{"formula": "Ga5PSb4", "sg": "Cm", "xc": "PET-OMAD-S (machine-learned potential)", "lowest optical phonon at the zone centre (negative if imaginary) [cm⁻¹]": 46.88}
{"formula": "MnPd15Sn4", "sg": "P4/mmm", "xc": "r²SCAN", "formation energy [eV per atom]": -0.46}
{"formula": "Th3Ni2B2C3", "sg": "I4/mmm", "xc": "r²SCAN", "states at Fermi level with spin-orbit coupling [per eV per atom]": 0.39}
{"formula": "C3N2H4I", "sg": "C2/m", "xc": "MS1", "mean electron effective mass [electron masses]": 2.00}
{"formula": "Ti6O2N", "sg": "P-31m", "xc": "r²SCAN", "bulk modulus [GPa]": 204}
{"formula": "Ta21Os8C18", "sg": "P-3", "xc": "r²SCAN", "remark": "the magnetic order is undecided", "net magnetic moment [μB per atom]": 0.01}
{"formula": "Ni2ZrGe", "sg": "P21/c", "xc": "r²SCAN", "density [g/cm³]": 8.19, "cohesive energy [eV/atom]": 5.32, "states at Fermi level [per eV per atom]": 0.408}
{"formula": "a-La20Al20O60", "case": "substitutional phosphorus impurity at the aluminum site", "xc": "HSE06", "remark": "this method missed its lab check; a learned potential made the glass", "standard deviation over sites of the vertical level above valence band (charge 0 to +1) [eV]": 0.15, "standard deviation over sites of the vertical level above valence band (charge -1 to 0) [eV]": 1.25}
{"formula": "SrCu2Au3", "sg": "P6/mmm", "xc": "r²SCAN", "remark": "metallic, and in good metals electrons carry most of the heat", "bulk over shear modulus": 3.21, "longitudinal sound speed [km/s]": 3.48, "transverse sound speed [km/s]": 1.63, "mean sound speed [km/s]": 1.84, "Debye temperature [K]": 204, "minimum lattice thermal conductivity [W/(m K)]": 0.52}
{"formula": "CsHg5Br11", "sg": "C2/m", "xc": "r2SCAN+rVV10", "field gradient Vzz (Cs) [×10²¹ V/m²]": -6.92, "field gradient's asymmetry (Cs)": 0.65, "quadrupole coupling size (Cs) [MHz]": 0.574, "highest NQR line (Cs) [MHz]": 0.117}
{"formula": "Ga4Al3P7", "sg": "I-4m2", "xc": "vdW-DF", "remark": "doubtful: it includes the strain energy of another functional's geometry", "formation energy [eV per atom]": -0.57}
{"formula": "BeCu4S4Te", "sg": "R3m", "xc": "r²SCAN", "remark": "without LO-TO splitting", "highest zone-center phonon frequency [cm⁻¹]": 524}